Calculated properties

monoclinic Cr2P5O16 [P2/c], (010) facet, top layer 2 P, then 4 O, from the bulk band edges by DFT-HSE06 => surface ionisation energy 8.01 eV
monoclinic Ca2V2O7(O2) [C2/c], (001) facet, top layer O, then O, from the bulk band edges by DFT-HSE06 => surface ionisation energy 8.42 eV
orthorhombic Cd4HgSeTe4 [Imm2], (100) facet, t_film = 6.8 Å by HSEsol => surface ionisation energy 5.78 eV
TlScTe2 [R-3m], (0001) surface by r2SCAN+rVV10 => surface ionisation energy 3.58 eV
triclinic Zn2V2O7 [P-1], (001) facet, top layer 2 O, then Zn, from the bulk band edges by DFT-r2SCAN => surface ionisation energy 7.46 eV
rhombohedral Na2ZrCl6 [R-3], 2D sheet, 4 ML by r2SCAN+D3(BJ)-ATM => surface ionisation energy 8.38 eV
BaScAuS3 [P21/m], (010) surface, 7.8 Å film by DFT-HSE06 => surface ionisation energy 5.85 eV
orthorhombic La3InTe6 [Cmc2_1], (110) facet, top layer Te, then La, Te, Te, La, Te, In and LaTe, from the bulk band edges by DFT-HSE06 => surface ionisation energy 5.38 eV